DFT results

formula, space group, method, result
Ni2 Sn3 Y3, Cmcm, DFT-r2SCAN, EFG tensor eigenvalue Vzz for Ni 2.14 ×10²¹ V/m²; EFG asymmetry parameter η at the Ni site 0.93; modulus of the nickel nuclear quadrupole coupling e²Qq/h 8.39 MHz; highest NQR transition frequency for Ni 4.77 MHz
Sc10Si3Sb3, P-62m, DFT-r2SCAN, EFG tensor eigenvalue Vzz for Si 2.84 ×10²¹ V/m²; EFG asymmetry parameter η at the Si site 0.31; EFG tensor eigenvalue Vzz for Sb 11.1 ×10²¹ V/m²; EFG asymmetry parameter η at the Sb site 0.10; modulus of the antimony nuclear quadrupole coupling e²Qq/h 146 MHz; highest NQR transition frequency for Sb 43.7 MHz
Ba1 Ga1 Ge2 Mg1, I4̄m2, DFT-r2SCAN, EFG tensor eigenvalue Vzz for Ge -15.1 ×10²¹ V/m²; EFG asymmetry parameter η at the Ge site 0.38; modulus of the germanium nuclear quadrupole coupling e²Qq/h 71.5 MHz; highest NQR transition frequency for Ge 11.8 MHz
Ba1 In1 Li1, I4/mmm, DFT-r2SCAN, EFG tensor eigenvalue Vzz for Li -0.21 ×10²¹ V/m²; EFG asymmetry parameter η at the Li site 0.89; modulus of the lithium nuclear quadrupole coupling e²Qq/h 0.204 MHz; highest NQR transition frequency for Li 0.115 MHz; EFG tensor eigenvalue Vzz for Ba 3.99 ×10²¹ V/m²; EFG asymmetry parameter η at the Ba site 0.00
Ge1 Rh2 Y5, I4/mcm, DFT-r2SCAN, EFG tensor eigenvalue Vzz for Rh -6.77 ×10²¹ V/m²; EFG asymmetry parameter η at the Rh site 0.54; EFG tensor eigenvalue Vzz for Ge -0.86 ×10²¹ V/m²; EFG asymmetry parameter η at the Ge site 0.00; modulus of the germanium nuclear quadrupole coupling e²Qq/h 4.07 MHz; highest NQR transition frequency for Ge 0.678 MHz
TlCoUS3, Cmcm, DFT-r2SCAN, EFG tensor eigenvalue Vzz for Tl -3.44 ×10²¹ V/m²; EFG asymmetry parameter η at the Tl site 0.95; EFG tensor eigenvalue Vzz for Co 4.35 ×10²¹ V/m²; EFG asymmetry parameter η at the Co site 0.04; modulus of the cobalt nuclear quadrupole coupling e²Qq/h 44.2 MHz; highest NQR transition frequency for Co 9.47 MHz
Zr4NbPd3, P4/mmm, DFT-r2SCAN, EFG tensor eigenvalue Vzz for Nb 9.24 ×10²¹ V/m²; EFG asymmetry parameter η at the Nb site 0.00; modulus of the niobium nuclear quadrupole coupling e²Qq/h 71.5 MHz; highest NQR transition frequency for Nb 11.9 MHz
Eu3 Ga2, C2/c, DFT-r2SCAN, EFG tensor eigenvalue Vzz for Ga -3.45 ×10²¹ V/m²; EFG asymmetry parameter η at the Ga site 0.63; modulus of the gallium nuclear quadrupole coupling e²Qq/h 14.3 MHz; highest NQR transition frequency for Ga 7.59 MHz
Al2 Ca8 Sn1, Immm, DFT-r2SCAN, EFG tensor eigenvalue Vzz for Al 1.33 ×10²¹ V/m²; EFG asymmetry parameter η at the Al site 0.93; modulus of the aluminum nuclear quadrupole coupling e²Qq/h 4.72 MHz; highest NQR transition frequency for Al 1.26 MHz; EFG tensor eigenvalue Vzz for Sn 6.95 ×10²¹ V/m²; EFG asymmetry parameter η at the Sn site 0.16
Au1 Cu1 S1 Se3, P2₁/m, DFT-r2SCAN, EFG tensor eigenvalue Vzz for Cu -2.44 ×10²¹ V/m²; EFG asymmetry parameter η at the Cu site 0.15; modulus of the copper nuclear quadrupole coupling e²Qq/h 13.0 MHz; highest NQR transition frequency for Cu 6.53 MHz; EFG tensor eigenvalue Vzz for S -14.2 ×10²¹ V/m²; EFG asymmetry parameter η at the S site 0.37
B1 Np1 O1 P1, Pmc2₁, DFT-r2SCAN, EFG tensor eigenvalue Vzz for B 1.58 ×10²¹ V/m²; EFG asymmetry parameter η at the B site 0.41; modulus of the boron nuclear quadrupole coupling e²Qq/h 1.56 MHz; highest NQR transition frequency for B 0.799 MHz; EFG tensor eigenvalue Vzz for P 4.41 ×10²¹ V/m²; EFG asymmetry parameter η at the P site 0.63
Gd2W3O12, Pbcn, DFT-r2SCAN, EFG tensor eigenvalue Vzz for Gd 4.34 ×10²¹ V/m²; EFG asymmetry parameter η at the Gd site 0.27; modulus of the gadolinium nuclear quadrupole coupling e²Qq/h 133 MHz; highest NQR transition frequency for Gd 67.5 MHz
Ti3Au2Ga, P4/mmm, DFT-r2SCAN, EFG tensor eigenvalue Vzz for Ga -8.76 ×10²¹ V/m²; EFG asymmetry parameter η at the Ga site 0.00; modulus of the gallium nuclear quadrupole coupling e²Qq/h 36.2 MHz; highest NQR transition frequency for Ga 18.1 MHz
Ga2 S1 Se2, Cc, DFT-r2SCAN, EFG tensor eigenvalue Vzz for S -11.0 ×10²¹ V/m²; EFG asymmetry parameter η at the S site 0.09; modulus of the sulfur nuclear quadrupole coupling e²Qq/h 18.5 MHz; highest NQR transition frequency for S 9.28 MHz
Fe3Co5, Im-3m, DFT-r2SCAN, EFG tensor eigenvalue Vzz for Fe 1.16 ×10²¹ V/m²; EFG asymmetry parameter η at the Fe site 0.00
N6 Sc2 Ta1 Ti3, C2/m, DFT-r2SCAN, EFG tensor eigenvalue Vzz for Sc -0.34 ×10²¹ V/m²; EFG asymmetry parameter η at the Sc site 0.63; modulus of the scandium nuclear quadrupole coupling e²Qq/h 1.82 MHz; highest NQR transition frequency for Sc 0.374 MHz; EFG tensor eigenvalue Vzz for Ta 3.18 ×10²¹ V/m²; EFG asymmetry parameter η at the Ta site 0.38